| compound | space group | theory | remark | result |
|---|---|---|---|---|
| ZnCdGe2As4 | I-4 | r2SCAN+rVV10 | - | unit-cell volume 377.3 Å³; number of atoms in the cell 16 |
| Ge2HfN4 | R3m | PET-OMat-S (machine-learned potential) | - | unit-cell volume (hexagonal axes, 42 atoms) 483.5 Å³ |
| Ca2Ba2Sb2S | I4/mmm | DFT-HSE06 | - | unit-cell volume (14 atoms) 494.9 Å³ |
| Ti2NbS6 (titanium niobium sulfide) | P-3m1 | DFT-r2SCAN | - | unit-cell volume (Z = 1) 181.9 Å³; volume per atom 20.21 Å³ |
| MgHgTe2 (magnesium mercury telluride) | P3m1 | DFT-PBEsol | - | unit-cell volume 136.1 Å³; number of formula units Z 1 |
| LiBrF2 | R-3m | DFT-r2SCAN | - | unit-cell volume (hexagonal axes, 12 atoms) 180.3 Å³ |
| Hf3N4 | Fd-3m | MS2 | - | unit-cell volume 735.4 Å³; number of formula units Z 8; volume per atom 13.13 Å³ |
| MnRhCu6 intermetallic | Fmmm | MACE-MPA-0 (machine-learned potential) | - | unit-cell volume 405.9 Å³; number of formula units Z 4 |
| InGa3TiSb5 (indium gallium titanium antimonide) | R3m | PET-OMat-S (machine-learned potential) | - | unit-cell volume (hexagonal axes) 953.5 Å³; number of formula units Z 3 |
| Zn2Mn6CN | P4/mmm | DFT-r2SCAN | - | unit-cell volume 125.3 Å³; number of formula units Z 1 |
| LaCuZn2Ge | Imm2 | SOGGA | - | unit-cell volume (10 atoms) 179.6 Å³ |
| SnSi2Ge3 | Imm2 | GFN1-xTB (tight binding) | - | unit-cell volume (12 atoms) 293.2 Å³ |
| NbMnRhAl intermetallic | F-43m | r2SCAN+rVV10 | - | unit-cell volume 221.6 Å³; number of formula units Z 4; volume per atom 13.85 Å³ |
| Sr3Ga2O6 (strontium gallium oxide) | R3 | HSEsol | - | unit-cell volume (hexagonal axes, Z = 9) 1570 Å³ |
| Ta2VMo3 intermetallic | P4/mmm | PET-MAD-S 1.6 (machine-learned potential) | - | unit-cell volume 96.51 Å³; number of atoms in the cell 6; volume per atom 16.08 Å³ |
| SnAg6SO8 | I4_1/amd | DFT-PBEsol | - | unit-cell volume 902.3 Å³; number of atoms in the cell 64; volume per atom 14.10 Å³ |
| Hf4Nb4ZnIn intermetallic | Cmmm | BEEF-vdW | - | unit-cell volume 397.4 Å³; number of formula units Z 2 |
| D022 Pd3V | - | DFT-r2SCAN | not the ground state | unit-cell volume 116.1 Å³; number of formula units Z 2 |
| MoTcCoP4 (molybdenum technetium cobalt phosphide) | Cm | DFT-r2SCAN | - | unit-cell volume 194.0 Å³; number of formula units Z 2 |
| elpasolite BiAgCs2Br6 | - | TM | - | unit-cell volume 1415 Å³; number of atoms in the cell 40 |
| Pb2CGe | R3m | SevenNet-l3i5 (machine-learned potential) | - | unit-cell volume (hexagonal axes) 272.3 Å³; number of atoms in the cell 12 |
| YAuGe (yttrium gold germanide) | P6_3mc | revPBE+D3 | - | unit-cell volume 120.5 Å³; number of atoms in the cell 6; volume per atom 20.08 Å³ |
| PbMoO3(SeO3) | P-1 | DFT-r2SCAN | - | unit-cell volume (36 atoms) 531.0 Å³; volume per atom 14.75 Å³ |
| HfSn2Se6 (hafnium tin selenide) | R-3 | BEEF-vdW | - | unit-cell volume (hexagonal axes, Z = 3) 796.2 Å³; volume per atom 29.49 Å³ |